Mg6Sb2N (space group Fm-3m) was studied in hybrid DFT (HSE06), where its unit cell volume (Z = 4) equals 696.8 Å³.
Within PET-OMat-S+D3(BJ) (machine-learned potential), baddeleyite titanium(IV) oxide is found to have a unit cell volume of 116.6 Å³ and a number of formula units Z of 4.
Li4H8O4IBr2Cl (space group Pm) was studied in MACE-MPA-0 (machine-learned potential), where its unit cell volume (Z = 1) equals 278.9 Å³ and its volume per atom equals 13.95 Å³.
Within DFT (r2SCAN), chalcopyrite silver selenogallate is found to have a unit cell volume (Z = 4) of 397.7 Å³.